First-principles data

crystal, symmetry, method, result
Cu2ZnSnS2Se2, No. 42, DFT (r2SCAN), volume of the unit cell (32 atoms) 684.6 Å³
Nb2Ru3In, No. 123, DFT (r2SCAN), volume of the unit cell 96.18 Å³; number of atoms in the cell 6
Pt5Ag, No. 123, DFT (r2SCAN), volume of the unit cell 93.47 Å³; number of formula units Z 1
ThSbTe, No. 129, DFT (r2SCAN), volume of the unit cell 181.6 Å³; number of formula units Z 2
W2Nb, No. 139, PET-MAD-S 1.6 (machine-learned potential), volume of the unit cell (6 atoms) 99.84 Å³
BaSrCaMoO6, No. 216, PET-OMAD-S+D3(BJ) (machine-learned potential), volume of the unit cell 556.1 Å³; number of atoms in the cell 40
ordered Mo0.5W0.5Co2, No. 216, DFT-PBEsol, volume of the unit cell 278.2 Å³; number of atoms in the cell 24
TiAl3O6, No. 146, DFT-PBE, "volume of the unit cell (hexagonal axes, 30 atoms) 279.0 Å³; volume per atom 9.301 Å³"
Pt2MnGa, No. 225, DFT-PBEsol, volume of the unit cell 232.0 Å³; number of formula units Z 4
CaRhZn, No. 62, DFT-PBEsol, volume of the unit cell 223.7 Å³; number of atoms in the cell 12
MoVN2, No. 123, SevenNet-0 (machine-learned potential), volume of the unit cell (Z = 1) 37.97 Å³
PbSbSe2I, No. 12, DFT (r2SCAN), volume of the unit cell (20 atoms) 667.2 Å³
K4BaI5, No. 129, DFT (r2SCAN), volume of the unit cell 895.6 Å³; number of formula units Z 2
LuMn4FeAl7, Imm2, DFT-PBE, volume of the unit cell (Z = 2) 379.3 Å³; volume per atom 14.59 Å³
CsIO3, No. 31, SevenNet-0 (machine-learned potential), volume of the unit cell (Z = 2) 218.4 Å³
ordered Ga0.8Al0.2P, No. 160, PET-OMat-S (machine-learned potential), "volume of the unit cell (hexagonal axes, 30 atoms) 626.1 Å³"